Computed values

Crystal & Space group & Case & observed & Method & Remark & Result \\
\hline
hexagonal Y$_{6}$FeSb$_{2}$ & P$\bar{6}$2m & - & - & r2SCAN & - & crystallographic density D$_{x}$ 5.58 g/cm3; formation energy ΔE$_{cp}$ relative to the most competing phases 20 meV per atom; E$_{coh}$ 4.47 eV per atom; Fermi-level density of states 0.63 per eV per atom \\
amorphous Ge44Sb14Se29Te13 & - & - & - & r²SCAN+rVV10 & a learned potential made the glass & mass density ρ$_{m}$ 5.21 g/cm3 \\
UFeC2 & P4/nmm & no spin & UFeC2 (tetragonal, P4/nmm): density 11.52 g/cm³ (X-ray) & r2SCAN & - & crystallographic density D$_{x}$ 12.14 g/cm3; E$_{coh}$ 6.41 eV per atom; Fermi-level density of states 0.556 per eV per atom \\
HfZrSb & Pnma & - & - & r2SCAN & - & crystallographic density D$_{x}$ 9.73 g/cm3; formation energy ΔE$_{cp}$ relative to the most competing phases 1 meV per atom; E$_{coh}$ 5.53 eV per atom; Fermi-level density of states 0.75 per eV per atom \\
glassy aluminum barium hafnium oxide (Ba/(Al+Ba+Hf) = 0.2, Hf/(Al+Ba+Hf) = 0.07) & - & - & - & r²SCAN+rVV10 & a learned potential made the glass & dens. 4.103 g/cm3; Young's modulus E 101.732 GPa; avg. CN of cations 5.020; average bond length d$_{avg}$ 2.118 angstrom; E$_{form}$ -3.295 eV per atom \\
TiZnCu2Te4 & P3_1, #144 & - & - & r2SCAN & - & crystallographic density D$_{x}$ 5.71 g/cm3; formation energy ΔE$_{cp}$ relative to the most competing phases -2 meV per atom; E$_{coh}$ 3.39 eV per atom \\
tetragonal Ba$_{3}$MgTe$_{4}$ & P$\bar{4}$2$_{1}$c & - & - & r2SCAN & - & crystallographic density D$_{x}$ 5.19 g/cm3; formation energy ΔE$_{cp}$ relative to the most competing phases 114 meV per atom; E$_{coh}$ 3.86 eV per atom \\
orthorhombic Zn$_{2}$Ga$_{3}$N$_{4}$ & Amm2 & - & - & r2SCAN & - & crystallographic density D$_{x}$ 5.11 g/cm3; E$_{coh}$ 3.75 eV per atom \\
cubic Rh$_{3}$Au & Pm$\bar{3}$m & - & - & PBEsol & - & crystallographic density D$_{x}$ 14.64 g/cm3; average distance from each atom to its closest neighbor 2.727 angstrom; a-axis length 3.856 angstrom; average nearest-neighbor distance at the 12-coordinate Rh site 2.727 angstrom \\
ZnLa2C2 & I4/mmm & - & - & PBEsol & - & crystallographic density D$_{x}$ 6.423 g/cm3; average distance from each atom to its closest neighbor 2.135 angstrom; a-axis length 3.899 angstrom; lattice parameter c 12.49 angstrom; average nearest-neighbor distance at the 2-coordinate Zn site 1.920 angstrom \\
tetragonal Pa$_{4}$N$_{6}$Te & I4/mmm & - & - & r2SCAN & - & crystallographic density D$_{x}$ 10.49 g/cm3; E$_{coh}$ 7.05 eV per atom \\
hexagonal Li$_{2}$Pd$_{3}$ & P6$_{3}$/mmc & - & - & r2SCAN & - & crystallographic density D$_{x}$ 7.93 g/cm3; formation energy ΔE$_{cp}$ relative to the most competing phases 54 meV per atom; E$_{coh}$ 3.42 eV per atom; Fermi-level density of states 0.46 per eV per atom \\